{"compound": "Ba4NiO6", "space_group": "R-3c", "system": "neutral Ni interstitial, 44-atom cell", "method": "AK13", "net spin moment of the cell [μB]": 3.997, "largest spin moment on one atom [μB]": 1.357}
{"compound": "La2ScInO6", "space_group": "P21/c", "system": "valence-band holes", "method": "r²SCAN + spin-orbit coupling", "Seebeck coefficient at 600 K (doping 1e+18 per cm³) [μV/K]": 687, "Seebeck coefficient at 600 K (doping 1e+19 per cm³) [μV/K]": 490, "Seebeck coefficient at 600 K (doping 1e+20 per cm³) [μV/K]": 300, "Seebeck coefficient at 600 K (doping 1e+21 per cm³) [μV/K]": 150}